{"compound": "CeHf3O8", "space_group": "No. 2", "method": "r2SCAN", "depth of the hole polaron level [eV]": 1.61, "hole self-trapping energy [eV]": 0.45, "STH level depth on oxygen [eV]": 1.61}